{"compound": "cubic SrO(100) on a monoclinic BiVO4(010) substrate", "method": "r2SCAN+rVV10 with HSE06 band edges", "Ev(film) - Ev(substrate) [eV]": 0.0451, "Ec(film) - Ec(substrate) [eV]": 1.68}
{"compound": "cubic ZnTe(111)B on a hexagonal CdSe(0001)A substrate", "measured": "the interface of ZnTe with CdSe: valence band offset 0.64 eV (in size), conduction band offset 1.35 eV (ZnTe's edge is the higher, film)", "method": "r2SCAN+rVV10 with HSE06 band edges", "Ev(film) - Ev(substrate) [eV]": 0.722, "Ec(film) - Ec(substrate) [eV]": 1.30}
{"compound": "tetragonal AgAuF4(100) on a hexagonal GaN(11-20) substrate", "method": "r2SCAN+rVV10 with HSE06 band edges", "Ev(film) - Ev(substrate) [eV]": 0.17, "Ec(film) - Ec(substrate) [eV]": -0.73}
{"compound": "P63mc CdBr2(0001) on I-42d CuInSe2(101)", "method": "r2SCAN+rVV10 with HSE06 band edges", "Ev(film) - Ev(substrate) [eV]": -2.27, "Ec(film) - Ec(substrate) [eV]": 0.873}
{"compound": "rhombohedral NaNO3(0001) on a rhombohedral ZnGeO3(0001) substrate", "method": "r2SCAN+rVV10 with HSE06 band edges", "Ev(film) - Ev(substrate) [eV]": -0.587, "Ec(film) - Ec(substrate) [eV]": 0.0808}
{"compound": "monoclinic ZrSe3(101) on an orthorhombic InS(100) substrate", "method": "r2SCAN+rVV10 with HSE06 band edges", "Ev(film) - Ev(substrate) [eV]": 0.991, "Ec(film) - Ec(substrate) [eV]": 0.0500}
{"compound": "cubic ZnSe(110) on a tetragonal Ga2AsP(112) [zincblende (110)] substrate, fit 2", "method": "r2SCAN+rVV10 with dielectric-dependent hybrid r2SCAN band edges", "remark": "not checked against measurements", "Ev(film) - Ev(substrate) [eV]": -1.00, "Ec(film) - Ec(substrate) [eV]": -0.09}
{"compound": "tetragonal Ba2ZnN2(101) on a rhombohedral CaGa2As2(11-20) substrate", "method": "r2SCAN+rVV10 with HSE06 band edges", "Ev(film) - Ev(substrate) [eV]": -0.562, "Ec(film) - Ec(substrate) [eV]": 0.219}
{"compound": "tetragonal LaOF(100) on a cubic VFeSb(110) substrate, fit 3", "method": "r2SCAN+rVV10 with HSE06 band edges", "Ev(film) - Ev(substrate) [eV]": -3.54, "Ec(film) - Ec(substrate) [eV]": 1.41}
{"compound": "F-43m LiZnN(110) on R-3m B(01-12)", "method": "r2SCAN+rVV10 with HSE06 band edges", "Ev(film) - Ev(substrate) [eV]": -1.02, "Ec(film) - Ec(substrate) [eV]": -1.18}
{"compound": "cubic K2Se(111) on a trigonal La2O3(0001) substrate", "method": "r2SCAN+rVV10 with HSE06 band edges", "Ev(film) - Ev(substrate) [eV]": 1.90, "Ec(film) - Ec(substrate) [eV]": -0.42}
{"compound": "trigonal HfS2(0001) on a cubic CdSe(110) substrate", "method": "r2SCAN+rVV10 with HSE06 band edges", "Ev(film) - Ev(substrate) [eV]": -0.482, "Ec(film) - Ec(substrate) [eV]": -0.0259}
{"compound": "tetragonal LaOBr(001) on a trigonal BaMg2Sb2(0001) substrate", "method": "r2SCAN+rVV10 with HSE06 band edges", "Ev(film) - Ev(substrate) [eV]": -3.99, "Ec(film) - Ec(substrate) [eV]": -0.133}
{"compound": "tetragonal KGa3(112) on a tetragonal BaTiO3(100) substrate", "method": "r2SCAN+rVV10 with HSE06 band edges", "Ev(film) - Ev(substrate) [eV]": 3.19, "Ec(film) - Ec(substrate) [eV]": 0.43}
{"compound": "tetragonal InGaP2(100) [zincblende (110)] on a cubic SrTiO3(110) substrate", "method": "r2SCAN+rVV10 with HSE06 band edges", "Ev(film) - Ev(substrate) [eV]": 2.94, "Ec(film) - Ec(substrate) [eV]": 1.39}
{"compound": "orthorhombic SrSnO3(010) on an orthorhombic CaSnO3(010) substrate", "method": "r2SCAN+rVV10 with HSE06 band edges", "Ev(film) - Ev(substrate) [eV]": 0.254, "Ec(film) - Ec(substrate) [eV]": -0.381}
{"compound": "rhombohedral AlF3(10-14) on a cubic CsHgF3(100) substrate", "method": "r2SCAN+rVV10 with HSE06 band edges", "Ev(film) - Ev(substrate) [eV]": -3.64, "Ec(film) - Ec(substrate) [eV]": 4.78}
{"compound": "P-4m2 CdZnTe2(112) [zincblende (110)] on Ia-3 Dy2O3(110)", "method": "r2SCAN+rVV10 with HSE06 band edges", "remark": "4f levels left out", "Ev(film) - Ev(substrate) [eV]": 2.23, "Ec(film) - Ec(substrate) [eV]": -1.73}
{"compound": "hexagonal InN(11-20) on a tetragonal AgInS2(101) substrate", "method": "r2SCAN+rVV10 with HSE06 band edges", "Ev(film) - Ev(substrate) [eV]": -0.17, "Ec(film) - Ec(substrate) [eV]": -0.94}
{"compound": "rhombohedral RbLuS2(0001) on a cubic CaF2(111) substrate", "method": "r2SCAN+rVV10 with HSE06 band edges", "Ev(film) - Ev(substrate) [eV]": 7.78, "Ec(film) - Ec(substrate) [eV]": 1.52}
{"compound": "P21/c NdPO4(010) on Fd-3m Si(111), fit 2", "method": "r2SCAN+rVV10 with HSE06 band edges", "remark": "4f levels left out", "Ev(film) - Ev(substrate) [eV]": -3.78, "Ec(film) - Ec(substrate) [eV]": 2.62}
{"compound": "F-43m ZnSe(110) on R-3m CuGaO2(01-12)", "method": "r2SCAN+rVV10 with HSE06 band edges", "Ev(film) - Ev(substrate) [eV]": 0.03, "Ec(film) - Ec(substrate) [eV]": -0.06}
{"compound": "trigonal CaMg2Bi2(0001) on a cubic K2Se(111) substrate", "method": "r2SCAN+rVV10 with HSE06 band edges", "Ev(film) - Ev(substrate) [eV]": 2.25}
{"compound": "monoclinic ZrSe3(001) on a trigonal Ge2Sb2Te5(0001) substrate", "method": "r2SCAN+rVV10 with HSE06 band edges", "Ev(film) - Ev(substrate) [eV]": -0.64, "Ec(film) - Ec(substrate) [eV]": -0.02}
{"compound": "trigonal AgScSe2(10-10) on a monoclinic PbTi3O7(001) substrate", "method": "r2SCAN+rVV10 with HSE06 band edges", "Ev(film) - Ev(substrate) [eV]": 1.96, "Ec(film) - Ec(substrate) [eV]": 0.0286}
{"compound": "rhombohedral GeTe(11-20) on a tetragonal CuInSe2(101) substrate", "method": "r2SCAN+rVV10 with HSE06 band edges", "Ev(film) - Ev(substrate) [eV]": 0.599, "Ec(film) - Ec(substrate) [eV]": 0.563}
{"compound": "scheelite-type CaWO4(001) on a tetragonal WO3(001) substrate", "method": "r2SCAN+rVV10 with HSE06 band edges", "Ev(film) - Ev(substrate) [eV]": -0.800, "Ec(film) - Ec(substrate) [eV]": 3.12}
{"compound": "P42/mnm MnO2(100) on I-42m Cu2HgSiTe4(110)", "method": "r2SCAN+rVV10 with HSE06 band edges", "Ev(film) - Ev(substrate) [eV]": -1.32, "Ec(film) - Ec(substrate) [eV]": -0.24}
{"compound": "monoclinic ZrSe3(001) on a cubic Si(110) substrate", "method": "r2SCAN+rVV10 with HSE06 band edges", "Ev(film) - Ev(substrate) [eV]": -0.174, "Ec(film) - Ec(substrate) [eV]": -0.343}
{"compound": "Fm-3m KBr(100) on R-3m RbLaSe2(10-14)", "method": "r2SCAN+rVV10 with HSE06 band edges", "Ev(film) - Ev(substrate) [eV]": -1.82, "Ec(film) - Ec(substrate) [eV]": 0.825}
{"compound": "tetragonal AlInAs2(001) [zincblende (100)] on a rhombohedral GeTe(11-20) substrate", "method": "r2SCAN+rVV10 with HSE06 band edges", "Ev(film) - Ev(substrate) [eV]": -0.84}
{"compound": "cubic SnF3(100) on an orthorhombic RuSb2(010) substrate", "method": "r2SCAN+rVV10 with HSE06 band edges", "Ev(film) - Ev(substrate) [eV]": -1.85, "Ec(film) - Ec(substrate) [eV]": 1.60}